According to HSE06, Cl3 Cr1 F3 La1 (Fmm2, No. 42) has a largest spin moment on one atom of 2.583 μB.
According to r2SCAN, NaLiYb2F8 (Cmcm) has a field gradient Vzz (Na) of 0.72 ×10²¹ V/m², a field gradient's asymmetry (Na) of 0.91, a quadrupole coupling size (Na) of 1.81 MHz, a highest NQR line (Na) of 1.02 MHz, a field gradient Vzz (Li) of -0.21 ×10²¹ V/m² and a field gradient's asymmetry (Li) of 0.28.
According to PBEsol, Ge1 O5 Sr3 (P-43m, No. 215) has a lowest optical phonon at the zone centre (negative if imaginary) of 93.19 cm⁻¹, a mean electronic relative permittivity of 3.514, a long-wavelength refractive index (mean over directions) of 1.875 and a birefringence (extraordinary less ordinary index) of 0.000.
According to r2SCAN, B4 Cr1 Ti1 (P6/mmm, No. 191) has a theoretical band gap of 0.00 eV.
At the r2SCAN level, Al2 Hf1 Sc3 Tc2 (Pn-3m, No. 224) shows a bulk modulus of 127 GPa.
According to r2SCAN+U, CoPtO2 (platinum cobalt oxide) (R-3m, No. 166) has a states at the Fermi level per eV per atom of its element (Co 3d) of 0.010, a states at the Fermi level per eV per atom of its element (Pt 5d) of 0.29 and a states at the Fermi level per eV per atom of its element (O 2p) of 0.009.
According to r2SCAN, Sr2ZrPbO6 (R3) (remark: doubtful) has a hole mass (harmonic mean over directions) of 1.160 m_e and a highest zone-centre vibration of the computed cell of 733.5 cm⁻¹.
At the PET-MAD-S 1.6 (machine-learned potential) level, Al2 As1 Bi3 Ga1 In1 (Pm, No. 6) (at the lattice parameters of InAl2GaAsSb3) shows a lowest optical phonon at the zone centre (negative if imaginary) of 17.57 cm⁻¹.
At the r2SCAN+rVV10 level, Fm-3m Pt(111) on Pm-3m VTc(111) shows a work of separation of 5.22 J/m², a shortest distance across of 2.33 Å and a contact potential of 1.87 eV.
According to r2SCAN+SOC, CB electrons in 3R-zirconium(II) chloride (remark: The undoped crystal's own electrons and holes change the coefficient by 10 μV/K or more up to 10¹⁹ per cm³ at 900 K, and the second set's often at heavier doping and lower temperature too. Those values hang on the gap, and on giving electrons and holes the same relaxation time. r2SCAN usually makes a gap too narrow. HSE06 gives these bands a gap of 1.36 eV) has a highest power factor over relaxation time (300 K) of 21 ×10¹⁰ W/(m K² s), a highest power factor over relaxation time (600 K) of 46 ×10¹⁰ W/(m K² s) and a highest power factor over relaxation time (900 K) of 69 ×10¹⁰ W/(m K² s).
According to r2SCAN+rVV10, CsTlPb2Cl6 (Amm2) has an energy above hull of 53 meV/atom, a cohesive energy of 3.28 eV/atom, a density of 4.75 g/cm³ and a formation energy with spin-orbit coupling of -1.478 eV/atom.
At the r2SCAN+U level, Co1 O5 Po1 Sr1 (C2/c, No. 15) shows a nearest neighbours (Co–O) of 1.94 Å, a nearest neighbours (Po–O) of 2.04 Å and a nearest neighbours (Sr–O) of 2.49 Å.
At the r2SCAN+rVV10 level, Fr2 Pd3 Te4 (Fmmm, No. 69) shows an energy of formation of -0.73 eV per atom.
At the r2SCAN with HSE06 band edges level, Mg_Al in AlN (aluminium nitride) (F-43m, No. 216) (remark: further charges may be stable) shows a zero phonon line (electron capture at charge 0) of 3.25 eV, a relaxation energy (electron capture at charge 0) of 0.66 eV, a mean phonon energy (electron capture at charge 0) of 77 meV, a lower bound on the Huang Rhys factor (electron capture at charge 0) of 8.5, a classical barrier to nonradiative capture (electron capture at charge 0) of 2.56 eV and an emission peak if radiative (electron capture at charge 0) of 2.59 eV.
At the r2SCAN level, Mg3Ag (P63/mmc) shows a plasma frequency of 7.01 eV, a rms Fermi velocity of 11.2 ×10⁵ m/s, a resistivity times mean free path of 11.7 ×10⁻¹⁶ Ω m², a lowest plasma frequency of 6.99 eV, a highest plasma frequency of 7.06 eV and a resistivity times mean free path along best axis of 11.5 ×10⁻¹⁶ Ω m².
According to r2SCAN, Al1 Co1 Ru1 Ti1 (F-43m, No. 216) has an energy of formation of -0.74 eV per atom.
According to r2SCAN+rVV10, Ag1 Cl8 Hg3 (P-1, No. 2) has a sizes of spin moments (with spin-orbit coupling, Ag) of 0.37 μB.
According to r2SCAN, Sb1 Sr1 Ti1 (I4/mmm, No. 139) ((110) in-plane biaxial strain of +0.5%) has a density of states within about 0.2 eV of the Fermi level of 0.958 states/eV per atom, an energy relative to the unstrained cell of 0.434 meV/atom and a mean in-plane stress, positive in tension of 0.520 GPa.
At the r2SCAN+rVV10 level, Nb1 Se4 W1 (P2/m, No. 10) shows a lowest optical phonon at the zone centre (negative if imaginary) of 22.12 cm⁻¹.
At the r2SCAN level, the (C_O–Cu_i) defect complex in monoclinic hafnium(IV) oxide (P21/c, No. 14) (remark: C_O–Cu_i(+5) may not be converged; a level of C_O–Cu_i may be missing) shows a metastable transition level above valence band (+6/+5) of 0.34 eV.
At the r2SCAN level, Ir1 O3 Sr2 (Immm, No. 71) shows a net moment of 0.00 μB per atom.
According to r2SCAN, Ag1 Mg1 O4 P1 (P-1, No. 2) has an electron mass (at 14° from b) of 0.48 m_e, an electron mass (at 13° from the normal to the ab plane) of 0.66 m_e and an electron mass (at 11° from a) of 0.71 m_e.
At the HSE06 level, C_i in non-crystalline hafnium-silicon-oxygen (16.7 at.% Hf, 16.7 at.% Si and 66.7 at.% O) (averaged over sites) (remark: this method failed its lab check; a learned potential made the glass) shows a transition level above valence band (+2/0) of 3.28 eV, a transition level below conduction band (+2/0) of 2.66 eV, a transition level above valence band (0/-2) of 3.93 eV, a transition level below conduction band (0/-2) of 2.01 eV, a transition level above valence band (-1/-3) of 4.48 eV and a transition level below conduction band (-1/-3) of 1.46 eV.
According to r2SCAN+rVV10, a titanium nitride (001)/CuAl2-structured dinickel boride (112) stack has a work of separation of 2.64 J/m², a work of adhesion (at most twice the metal's surface energy) of 2.64 J/m² and a spacing of 1.78 Å.
At the r2SCAN+SOC level, Cd4SeS3 (R3m) shows a undoped conductivity over relaxation time (a, 600 K) of 7.8e-05 ×10¹⁸ per Ω m s, a undoped conductivity over relaxation time (a, 900 K) of 0.0050 ×10¹⁸ per Ω m s, a undoped conductivity over relaxation time (c, 600 K) of 6.2e-05 ×10¹⁸ per Ω m s and a undoped conductivity over relaxation time (c, 900 K) of 0.0041 ×10¹⁸ per Ω m s.
According to r2SCAN with HSE06 band edges, K on Ba's site in BaY4Si5O17 (P21/m) (in the growth that favours it most) (remark: further charges may be stable) has a formation energy with Fermi level at valence band top (charge 0) of 1.10 eV and a formation energy with Fermi level at valence band top (charge -1) of 2.68 eV.
At the r2SCAN+rVV10 level, C7H4AgNO5 (P21/c, No. 14) shows an energy above hull of 382 meV/atom, a cohesive energy of 5.10 eV/atom and a density of 2.66 g/cm³.
At the r2SCAN level, Cd1 F6 Hf1 (Fm-3m, No. 225) shows a median energy of the optical transitions of 13.10 eV.
According to r2SCAN+U, Mn3 O6 W1 (R-3, No. 148) has a vibrational free energy (50 K) of 60 meV/atom, a vibrational free energy (100 K) of 58 meV/atom, a vibrational free energy (200 K) of 47 meV/atom, a vibrational free energy (298 K) of 28 meV/atom, a vibrational free energy (600 K) of -66 meV/atom and a vibrational free energy (1000 K) of -248 meV/atom.
At the r2SCAN level, the Li2 Sn1 Te4 Zn1(101) surface (I-42m, No. 121) shows a surface ionization energy of 5.47 eV.
According to r2SCAN, As1 B2 Ni6 (Immm, No. 71) has an absorption of a small sphere in water (400 to 700 nm) of 20 μm²/μm³ and an absorption of a small sphere in water (700 to 1350 nm) of 5.4 μm²/μm³.
At the r2SCAN level, K3 Mo1 O7 P1 (C2/m, No. 12) shows a highest phonon frequency of 1184 cm-1, a highest longitudinal phonon frequency at gamma of 1184 cm-1, a mean phonon frequency of 377 cm-1, a Debye temperature of the mean phonon frequency of 723 K, a widest phonon gap of 201 cm-1 and a zero point energy of 70.1 meV/atom.